DFT results

BrH₄K₅ [R3̄m] by DD-r2SCANH => onset of the high-absorption region (α ≥ 10/μm) 6.346 eV, optical reflectance for 589 nm light 4.373 %, RI at 589 nm 1.529, k at 589 nm 0.000, RI at 193 nm 2.132, k at 193 nm 0.252